Computed values

r²SCAN predicts that NiGeP3 (space group Cc) has a plasma frequency of 3.72 eV, a rms Fermi velocity of 5.17 ×10⁵ m/s, a resistivity times mean free path of 20.0 ×10⁻¹⁶ Ω m², a lowest plasma frequency of 2.87 eV, a highest plasma frequency of 4.32 eV and a resistivity times mean free path along best axis of 15.2 ×10⁻¹⁶ Ω m².
r²SCAN gives La3Al4Si6 (space group P-3m1) a plasma frequency of 3.75 eV, a rms Fermi velocity of 6.03 ×10⁵ m/s, a resistivity times mean free path of 22.7 ×10⁻¹⁶ Ω m², a lowest plasma frequency of 1.10 eV, a highest plasma frequency of 4.52 eV and a resistivity times mean free path along best axis of 15.8 ×10⁻¹⁶ Ω m².